Compound & Space group & Functional & Occupation n_4d per Rh atom & Barycentre of the filled part of the Rh 4d band referenced to the valence band edge E$_v$ [eV] & Occupation n_5s per Sb atom & Barycentre of the filled part of the Sb 5s band referenced to the valence band edge E$_v$ [eV] & Occupation n_5p per Sb atom & Barycentre of the filled part of the Sb 5p band referenced to the valence band edge E$_v$ [eV] \\
\hline
cubic RhSbSe & P2$_1$3 & r²SCAN & 8.3 & -2.35 & 1.7 & -9.11 & 3.0 & -3.11 \\